Calculated properties

Q: What does PBEsol+DMFT give for A15 Mo3Al (space group Pm-3n)?
A: The Sommerfeld coefficient γ is 4.216 mJ/(mol K²).

Task: estimate the PBEsol+DMFT result for the (101) surface of L10 VIr (space group P4/mmm) (4.4 Å film).
Answer: Sommerfeld coefficient γ 10.074 mJ/(mol K²)

Task: estimate the PBEsol+DMFT result for NbWS5 (space group P21/m).
Answer: Sommerfeld coefficient γ 2.569 mJ/(mol K²)

Task: estimate the PBEsol+DMFT result for PtNi$_2$Te$_3$Se$_3$ (space group R3) (at the lattice parameters of PtPd$_2$Te$_3$Se$_3$).
Answer: Sommerfeld coefficient γ 9.891 mJ/(mol K²)

Task: estimate the PBEsol+DMFT result for Co$_2$Pd$_2$Ni$_5$ (space group C2/m).
Answer: Sommerfeld coefficient γ 240.39 mJ/(mol K²)

Task: estimate the PBEsol+DMFT result for NbCu3 (space group Pm-3m) (on the lattice of NbRu3).
Answer: Sommerfeld coefficient γ 28.616 mJ/(mol K²)

Task: estimate the PBEsol+DMFT result for CoCuAl$_2$ (space group P4/mmm) (at the lattice parameters of TiCuAl$_2$).
Answer: Sommerfeld coefficient γ 12.292 mJ/(mol K²)

Q: What does PBEsol+DMFT give for Co$_2$Ga$_2$Se$_5$ (space group P-3m1)?
A: The Sommerfeld coefficient γ is 44.685 mJ/(mol K²).

Q: What does PBEsol+DMFT give for LuRu$_2$Ga$_2$B (space group P4/mmm)?
A: The Sommerfeld coefficient γ is 4.068 mJ/(mol K²).

Task: estimate the PBEsol+DMFT result for ordered Fe$_3$Al$_{0.5}$Ga$_{0.5}$ (space group Amm2).
Answer: Sommerfeld coefficient γ 78.16 mJ/(mol K²)

Task: estimate the PBEsol+DMFT result for HfMnC (space group P-62m).
Answer: Sommerfeld coefficient γ 5.028 mJ/(mol K²)

Q: What does PBEsol+DMFT give for TaW$_4$Mo (space group Cmm2)?
A: The Sommerfeld coefficient γ is 6.264 mJ/(mol K²).

Q: What does PBEsol+DMFT give for Ni5GaSe2 (space group I4/mmm)?
A: The Sommerfeld coefficient γ is 14.504 mJ/(mol K²).

Task: estimate the PBEsol+DMFT result for ScPtPdIn (space group F-43m) (-3.6% biaxial strain in the (111) plane).
Answer: Sommerfeld coefficient γ 4.372 mJ/(mol K²)

Task: estimate the PBEsol+DMFT result for CoTeBr (space group Pmmn).
Answer: Sommerfeld coefficient γ 3.504 mJ/(mol K²)

Q: What does PBEsol+DMFT give for ScPd$_6$Sb (space group P4/mmm)?
A: The Sommerfeld coefficient γ is 7.328 mJ/(mol K²).